At the r2SCAN with spin–orbit coupling level, electrons in AgSb(PO4)2 (P-3) shows a Seebeck coefficient at 900 K and a carrier concentration of 1e+18 cm⁻³ of -559 uV/K, a Seebeck coefficient at 900 K and a carrier concentration of 1e+19 cm⁻³ of -362 uV/K, a Seebeck coefficient at 900 K and a carrier concentration of 1e+20 cm⁻³ of -176 uV/K and a Seebeck coefficient at 900 K and a carrier concentration of 1e+21 cm⁻³ of -39 uV/K. At the DFT-HSE06 level, a V(Al)^{0} center (next to 2 Ag and 10 Cu) in Al3Cu7Ag2 (Imm2, #44) (periodic cell with 36 atoms) shows a density of states within about 0.4 eV of the Fermi energy of 0.239 states/eV per atom. At the DFT-r2SCAN level, Ca3N2 (C2/m) (at 300 K) shows an a-axis lattice thermal conductivity of a single 100 nm grain of 2.7 W m⁻¹ K⁻¹, a b-axis lattice thermal conductivity of a single 100 nm grain of 3.0 W m⁻¹ K⁻¹ and a phonon thermal conductivity in the c direction inside one 100 nm grain of 2.2 W m⁻¹ K⁻¹. At the DFT-r2SCAN level, GdVO4 (I41/a) shows a sum of the 0 K compliance matrix elements S11 and S12 of 3.82 1/TPa, an elastic compliance S13 at 0 K of -1.85 1/TPa and an elastic compliance S33 at 0 K of 6.55 1/TPa. According to r2SCAN with HSE06's shift, amorphous Ge20Si13Te67 (remark: a learned potential made the glass) has a n(1550 nm) of 3.723. At the DFT-r2SCAN level, CrVO4-type AlPO4 shows an E_above_hull of 55 meV per atom, an atomisation energy per atom of 5.86 eV/atom and a mass density of 3.49 g/cm³. When AlPO4 (berlinite (trigonal), P3121) is measured, the density is 2.62 g/cm³ (from lattice parameters). According to DFT-r2SCAN, Pt3Fe2V3 (Immm, #71) has a slope of ln(magnetic moment) vs. ln(volume) of 1.40 and a bulk modulus (K) of 187 GPa. At the DFT-r2SCAN level, ThLi2P2 (P-3m1, #164) (at 600 kelvin) shows a lattice thermal conductivity (k_L) of 3.4 W m⁻¹ K⁻¹, a κ_lat without phonon-isotope scattering of 3.5 W m⁻¹ K⁻¹, a κ_L at 100 nm grain size of 2.3 W m⁻¹ K⁻¹, a lattice thermal diffusivity α_L of 1.8 mm²/s, a constant-volume volumetric heat capacity ρc_v of 1.93 MJ/(m³ K) and a heat-capacity-weighted phonon–phonon linewidth in per cent of frequency of 4.1. At the r2SCAN+rVV10 level, Bi2Sc2Ba2P (I4/mmm, #139) shows a nearest-neighbour bond length d(Sc–P) of 2.50 angstrom, a nearest-neighbour bond length d(Ba–P) of 3.08 angstrom and a nearest-neighbour bond length d(Sc–Bi) of 3.27 angstrom. At the r2SCAN+U level, Sr4Ti3VO12 (I4/mmm) shows a mass density of 5.17 g/cm³. According to DFT-r2SCAN, Hf2CoAs2 (P63/mmc) has an interband imaginary permittivity ε″ at 3 eV of 14 and an interband imaginary permittivity ε″ at 5 eV of 11. At the DFT-r2SCAN level, AuCuNi2N (P4/mmm, #123) shows a wavelength of the reflectance dip of 450 nm and a reflectance at the dip minimum of 34 %. At the r2SCAN+rVV10 level, CuCdCl4·4H2O (P-1, #2) shows a computed minimum direct band gap of 1.49 eV. According to DFT-r2SCAN, MoUC2 (Pnma, #62) (remark: metallic, and in good metals electrons carry most of the heat) has a Pugh ratio (K/G) of 1.69, a longitudinal sound velocity of 6.13 km/s, a S-wave velocity V_S of 3.52 km/s, an average speed of sound of 3.91 km/s, a Debye temperature of 500 K and a theoretical minimum κ_L of 1.3 W m⁻¹ K⁻¹. At the r2SCAN with spin–orbit coupling level, p-type carriers in ordered Hg0.125Cd0.875Te (F-43m, #216) (remark: The undoped crystal's own electrons and holes change the coefficient by 10 μV/K or more up to 10¹⁸ per cm³ at 900 K, and the second set's often at heavier doping and lower temperature too. Those values hang on the gap, and on giving electrons and holes the same relaxation time. r2SCAN usually makes a gap too narrow. HSE06 gives these bands a gap of 1.00 eV) shows a Seebeck coefficient at 900 K and a carrier concentration of 1e+18 cm⁻³ of 267 uV/K, a Seebeck coefficient at 900 K and a carrier concentration of 1e+19 cm⁻³ of 412 uV/K, a Seebeck coefficient at 900 K and a carrier concentration of 1e+20 cm⁻³ of 228 uV/K and a Seebeck coefficient at 900 K and a carrier concentration of 1e+21 cm⁻³ of 82 uV/K. According to DFT-HSE06, the (110) GeB3 surface (Imma, #74) (terminated by B over 2 B, from the bulk band edges) has a conduction band minimum below the vacuum level of 2.81 eV.